Ca2CuAl2 (space group Immm)
functional: r2SCAN meta-GGA
remark: metallic, and in good metals electrons carry most of the heat
bulk over shear modulus: 1.42
longitudinal sound speed: 5.76 km/s
transverse sound speed: 3.47 km/s
mean sound speed: 3.84 km/s
Debye temperature: 402 K
minimum lattice thermal conductivity: 0.87 W/(m K)

cubic Ti3NbN4 (space group Pm-3m, No. 221), dilute Cu impurity
functional: r2SCAN meta-GGA
remark: it replaces Nb
heat of solution at saturation: 1.20 eV
change of volume: -1.9 Å³ per solute atom

I4/mmm MoSi2(001) on Pm-3m ThTe(110)
functional: r2SCAN+rVV10
work of separation: 2.44 J/m²
shortest distance across: 2.92 Å
contact potential: 2.00 eV

orthorhombic Na3SbO (space group Cmc2_1, No. 36)
functional: G0W0 with the Bethe-Salpeter equation (from r2SCAN)
energy of the lowest direct exciton by G0W0 and the Bethe-Salpeter equation: 1.81 eV
computed binding energy of the exciton that the optical gap counts: 0.25 eV

C8H3ClN3OS4 (space group Pna21)
functional: r2SCAN+rVV10
quadrupole coupling size (Cl): 69.6 MHz
highest NQR line (Cl): 34.8 MHz

NiCu4Zn4 (space group I4/mmm)
functional: r2SCAN meta-GGA
permittivity at 633 nm (ε1): -14
permittivity at 633 nm (ε2): 13

trigonal Cs3SrSn2Br9 (space group P-3m1, No. 164)
functional: r2SCAN+SOC
valence spin splitting: 0.00 meV
valence spin splitting coefficient α: 0.00 eV Å
conduction split off energy: 0.42 eV
conduction spin splitting: 0.00 meV
conduction spin splitting coefficient α: 0.00 eV Å

tetragonal Na2BaCd4 (space group I4/mmm, No. 139)
functional: r2SCAN meta-GGA
bulk modulus: 27 GPa